Calculated properties

1. rock-salt titanium(III) nitride: revPBE (remark: without LO-TO splitting) highest phonon wavenumber at q = 0 (without LO–TO splitting) 493 cm-1
2. cubic triiron aluminide (Fe<sub>3</sub>Al) (Fm-3m): r2SCAN meta-GGA theoretical density 6.67 g/cc, energy relative to the most stable decomposition products 46 meV/atom, E<sub>coh</sub> per atom 4.54 eV atom⁻¹, density of states at the Fermi level 1.13 per eV per atom [experiment: density 6.72 g/cm³]
3. monoclinic sodium bismuth disulfide (NaBiS<sub>2</sub>) (C2/m), neutral vacant bismuth site: r2SCAN+rVV10 net moment change per monovacancy (ΔM<sub>vac</sub>) 0.00 μB
4. orthorhombic Ga<sub>6</sub>InZn<sub>6</sub> (Immm): r2SCAN meta-GGA formation energy per atom 0.10 eV atom⁻¹
5. triclinic phosphorus(V) sulfide (P<sub>4</sub>S<sub>10</sub>) (P-1): r2SCAN+rVV10 energy above the convex hull 0.0 meV/atom, E<sub>coh</sub> per atom 3.42 eV atom⁻¹, theoretical density 2.11 g/cc [experiment: density 2.09 g/cm³ (290 K)]
6. Ti10Si7 (P-31m), neutral O interstitial, 34-atom cell, Si-rich: DFT (PBEsol) formation energy -4.42 eV
7. gallium nitride channel with an amorphous Si<sub>0.8</sub>Zr<sub>0.2</sub>O<sub>1.45</sub>N<sub>0.36</sub> dielectric: r2SCAN with hybrid band edges (remark: a learned potential made the glass; this method failed a lab check: barrier for electrons) CBO (barrier for electrons) 3.057 eV
8. monoclinic AsSb<sub>3</sub>Se<sub>2</sub>Y<sub>6</sub> (C2/m): r2SCAN+rVV10 resistivity–mean free path product along the worst axis 27.6 ×10⁻¹⁶ Ω m²
9. triclinic C<sub>15</sub>H<sub>15</sub>Cl<sub>2</sub>N<sub>3</sub>O<sub>4</sub> (P-1): r2SCAN+rVV10 electron mass 25° off the a-axis 3.2 m₀, effective mass of electrons at an angle of 4° to the crystallographic c axis 5.8 m₀
10. tetragonal Ga<sub>2</sub>SrZn<sub>2</sub> (I4/mmm): r2SCAN meta-GGA C<sub>11</sub> 128 GPa, C<sub>12</sub> 10.0 GPa, C<sub>13</sub> 40.4 GPa, C<sub>33</sub> 109 GPa, C<sub>44</sub> 43.7 GPa, C<sub>66</sub> 31.4 GPa
11. orthorhombic NbSV<sub>2</sub> (Cmcm): r2SCAN meta-GGA shortest V–S distance 2.32 angstrom, shortest Nb–S distance 2.58 angstrom
12. tetragonal ordered Zr<sub>4</sub>Al<sub>0.5</sub>In<sub>0.5</sub> (P4/m): HSE06 hybrid DFT B<sub>0</sub> 95 GPa
13. tetragonal Al<sub>3</sub>As<sub>2</sub>CuTe<sub>2</sub> (P-4m2), temperature: 300, grain: 20, mass of: Te, mass: 79.0: Boltzmann equation in the hybrid HSE06, with Te's mass set to 79 average lattice thermal conductivity at 300 K from the Boltzmann transport equation (HSE06, mass of one element changed) 13.32 W/m·K, largest eigenvalue of the κ<sub>l</sub> tensor at 300 K (Peierls–Boltzmann equation, HSE06, mass of one species rescaled) 15.98 W/m·K, lattice thermal conductivity along the least conductive direction at 300 K (BTE, HSE06, atomic mass of one element changed) 8.01 W/m·K, ratio of maximum to minimum directional lattice thermal conductivity at 300 K from the Boltzmann transport equation with HSE06 and a modified atomic mass for one element 2.00, average κ<sub>L</sub> without isotope scattering at 300 K (HSE06 BTE, one element's mass modified) 13.54 W/m·K, average fractional linewidth Γ/ω at T = 300 K from the HSE06 phonon BTE with a fictitious mass for one atomic species 0.73 %
14. rhombohedral BaO<sub>8</sub>S<sub>2</sub>V (R-3): r2SCAN+U C<sub>15</sub> 3.8 GPa
15. a-O<sub>0.6667</sub>Hf<sub>0.1667</sub>Si<sub>0.1667</sub>, hydrogen at an interstitial site, arithmetic mean over sites: HSE06 hybrid DFT (remark: this method missed its lab check; a learned potential made the glass; only 2 of 12 sites gave a value) vertical defect level above E<sub>v</sub>, charge state 0 to -1 5.34 eV, vertical trap depth below the conduction band edge for q = 0 → -1 0.59 eV
16. cubic IrMnRuTi (F-43m): r2SCAN meta-GGA real part of the relative permittivity at 633 nm 15, optical dielectric constant (imaginary part, 633 nm) 29
17. amorphous silica with an yttrium metal gate: r2SCAN with HSE06 band edges (remark: a learned potential made the glass; doubtful) hole Schottky barrier 6.01 eV
18. monoclinic AgO<sub>5</sub>VZr (C2/c): r2SCAN meta-GGA mean Ag Bader volume 20.4 Å^3, mean Zr Bader volume 10.1 Å^3, mean V Bader volume 7.5 Å^3, mean O Bader volume 15.5 Å^3
19. m-hafnium(IV) oxide, lanthanum replacing hafnium adjacent to zirconium replacing hafnium: HSE06 hybrid DFT complex binding energy ((La<sub>Hf</sub>–Zr<sub>Hf</sub>)[0] formed from La<sub>Hf</sub>[0] + Zr<sub>Hf</sub>[0], energy released on pairing) 0.02 eV, complex binding energy ((La<sub>Hf</sub>–Zr<sub>Hf</sub>)[−1] formed from La<sub>Hf</sub>[−1] + Zr<sub>Hf</sub>[0], energy released on pairing) 0.02 eV
20. orthorhombic N<sub>2</sub>O<sub>3</sub>Zr<sub>3</sub> (Cmcm), at T = 600 K: r2SCAN meta-GGA 50% thermal conductivity accumulation frequency 71 cm-1, 90% thermal conductivity accumulation frequency 235 cm-1
21. orthorhombic BiGa<sub>2</sub>O<sub>8</sub>Ru (Cmmm): r2SCAN meta-GGA C<sub>11</sub> 450 GPa, C<sub>12</sub> 39.0 GPa, C<sub>13</sub> 98.3 GPa, C<sub>22</sub> 336 GPa, C<sub>23</sub> 189 GPa, C<sub>33</sub> 416 GPa
22. hexagonal AsBiK<sub>2</sub>Rb<sub>4</sub> (P-6m2): r2SCAN+rVV10 theoretical bandgap energy 0.26 eV
23. trigonal ordered Hf<sub>0.5</sub>Ti<sub>1.5</sub>Zn (P-3m1): HSE06 hybrid DFT (remark: doubtful: it includes the strain energy of another functional's geometry) formation energy per atom -0.09 eV atom⁻¹
24. tetragonal GaGe<sub>3</sub>Ni<sub>12</sub> (P4/mmm): r2SCAN + spin-orbit coupling spin magnetization 0.11 T